{"formula": "4H SiC(10-10)/rhombohedral CaSnF6(01-12)", "xc": "r²SCAN+rVV10", "work of interfacial separation [J m-2]": 0.498, "d_min (film–substrate) [Å]": 1.73, "interface dipole potential step ΔV [eV]": 0.849}
{"formula": "cubic LaS(100)/cubic NdS(100)", "xc": "r²SCAN+rVV10", "work of interfacial separation [J m-2]": 1.63, "d_min (film–substrate) [Å]": 2.90, "contact potential difference Φ(film) − Φ(substrate) [eV]": -0.357}
{"formula": "tungsten carbide-type TaN(10−10) covered by Ni(111)", "xc": "r²SCAN+rVV10", "work of separation (WoS) [J m-2]": 2.95, "effective work of adhesion min(W_sep, 2γ_metal) [J m-2]": 2.95, "wetting angle [°]": 78.9, "interlayer distance at the interface [Å]": 1.83}
{"formula": "two-layer NbSe2", "xc": "r²SCAN+rVV10", "remark": "this method failed a lab check: work of separation", "interlayer separation energy [J m-2]": 0.376}
{"formula": "cubic NaCl(110)/cubic CrN(100)", "xc": "r²SCAN+rVV10", "work of interfacial separation [J m-2]": 0.465, "d_min (film–substrate) [Å]": 2.60, "interface dipole potential step ΔV [eV]": -0.609}
{"formula": "tetragonal SnO(001)/cubic CdS(100)", "xc": "r²SCAN+rVV10", "work of interfacial separation [J m-2]": 0.29, "d_min (film–substrate) [Å]": 3.09, "interface dipole potential step ΔV [eV]": -0.81}
{"formula": "I4/m Nb4N5(001) on Fm-3m PbSe(100)", "xc": "r²SCAN+rVV10", "remark": "this method failed a lab check: work of separation", "work of interfacial separation [J m-2]": 0.906}
{"formula": "Pmc21 ScAlN2(100) [wurtzite (11-20)] on P63/mmc MoTe2(0001)", "xc": "r²SCAN+rVV10", "work of interfacial separation [J m-2]": 0.524, "d_min (film–substrate) [Å]": 3.10, "interface dipole potential step ΔV [eV]": -0.983}